DFT results

La2Pd4Pt2Ge (space group I4/mmm) was studied in r2SCAN, where its La 5d electron count per atom (filled states) equals 1.9, its EF-referenced center of mass of the occupied La 5d partial DOS equals -3.40 eV, its La 4f electron count per atom (filled states) equals 0.2, its EF-referenced center of mass of the occupied La 4f partial DOS equals -2.77 eV, its Pd 4d electron count per atom (filled states) equals 9.3 and its EF-referenced center of mass of the occupied Pd 4d partial DOS equals -3.24 eV.

A Sc interstitial in orthorhombic Sc2W3O12 was studied in r2SCAN with HSE06 band edges (remark: further charges may be stable), where its unpaired electron count at charge +3 equals 0.00, its unpaired electron count at charge +2 equals 1 and its unpaired electron count at charge -1 equals 2.

Fe(NH3)2PO4 (space group P21/c) was studied in HSE06, where its theoretical electronic band gap equals 3.96 eV.

Within HSE06, an O interstitial in In40O60 glass (site-averaged) (remark: this method failed its lab check; a learned potential made the glass; often metastable) is found to have a transition level ε(0/−) measured from the VBM of 2.60 eV and a transition level ε(0/−) measured down from the CBM of -0.48 eV.

SrRuF6 (space group P-1) was studied in r2SCAN shifted to the HSE06 gap, where its theoretical blueshift of the absorption onset from the bandgap equals 0.14 eV, its direct optical absorption onset E_onset at 10 μm⁻¹ equals 5.89 eV, its direct absorption coefficient at 589 nm equals 0.00 per μm and its ideal solar cell efficiency η (thickness L = 0.5 μm, direct absorption) equals 4.4 %.

Mn2TiGa (space group Fm-3m) was studied in r2SCAN, where its net magnetization equals 0.98 T and its spin polarization ratio at the Fermi level equals -26 %.

Within PET-MAD-S 1.6+D3(BJ) (machine-learned potential), KGaSn (space group P63/mmc) is found to have a bulk modulus K of 26 GPa.

The (111) surface plane of Nb6PdGa (space group Pm-3) was studied in RPBE, where its RPBE ΔE_ads(*N) equals -2.66 eV.

Within r2SCAN, Ba3(CO3)Cl4 (space group Pnma) is found to have a C11 of 65.7 GPa, a C12 of 25.7 GPa, a C13 of 25.9 GPa, a C22 of 65.3 GPa, a C23 of 24.4 GPa and a C33 of 40.3 GPa.

Within SevenNet-0 (machine-learned potential), La3As2Te (space group Immm) (remark: without LO-TO splitting) is found to have a highest phonon wavenumber at q = 0 (without LO–TO splitting) of 151 cm^-1.

Sr2Ni2As2N (space group C2/m) was studied in SevenNet-l3i5 (machine-learned potential) (remark: without LO-TO splitting), where its highest phonon wavenumber at q = 0 (without LO–TO splitting) equals 828 cm^-1.

Within r2SCAN, BiV3O9 (space group C2221) is found to have a principal EFG component Vzz at the Bi site of 18.6 ×10²¹ V/m², a Bi quadrupolar asymmetry parameter ηQ of 0.89, an abs(CQ) for Bi of 190 MHz and a highest pure quadrupole resonance frequency of bismuth of 29.5 MHz.